Calculated properties

r²SCAN0+SOC gives monoclinic Zn2K3RbSe4 (Cm, monoclinic) an energy of mixing ΔE_mix (reference states: K2ZnSe2 and Rb2ZnSe2, both in space group Ibam) of 3.033 meV atom⁻¹.
r²SCAN with HSE06 band edges gives V_H in monoclinic KB21H18 (C2, monoclinic) (site 4c at 0.24 0.78 0.23) a zero-phonon energy for hole capture at a centre of charge 0 of 2.92 eV, a reorganisation energy λ for hole capture by a centre of charge 0 of 1.18 eV, a mean phonon energy E_ph for capture of a hole by the 0 charge state of 62 meV, a S (Huang–Rhys, lower bound) for h⁺ capture at q = 0 of 19.0, a classical hole capture barrier (q = 0) of 0.64 eV and an emission peak energy for radiative hole capture in charge state 0 of 1.74 eV.
r²SCAN+rVV10 gives the 121Sb Mössbauer resonance in rhombohedral LaSrSbTe (R3m, rhombohedral) a Sb Mössbauer shift δ (w.r.t. InSb) of 1.23 mm/s, an electric quadrupole interaction parameter eQV_zz for antimony of -1.23 mm/s, an electric field gradient V_zz at Sb of 2.80 ×10²¹ V/m² and an antimony electric field gradient (EFG) asymmetry parameter of 0.00.
r²SCAN predicts that cubic HfAg2SO6 (Fm-3m, cubic) (at 7.5 GPa) has a calculated lowest direct bandgap of 3.125 eV.
HISS gives the (010) face of orthorhombic HgCuSI (Pna2_1, orthorhombic) (4.2 Å film) a calculated lowest direct bandgap of 3.537 eV.
PET-MAD-S 1.6 (machine-learned potential) predicts that TiMo5 (C2/m) has a volume per atom of 15.7 Å^3/atom.
SevenNet-0 (machine-learned potential) predicts that orthorhombic Co4Zr3Ge4 (Immm, orthorhombic) has a Debye temperature Θ_D from the average sound velocity of 346.9 K.
r²SCAN predicts that PrAlO3 (I4/mcm) has a formation energy from the elements of -3.55 eV/atom.